Simulation summary

| Formula | Space group | Theory | Sizes of the largest moments within atomic spheres (V) [μB] |
|---|---|---|---|
| monoclinic VTaO4 | C2/m, #12 | HSE06 | 1.48 |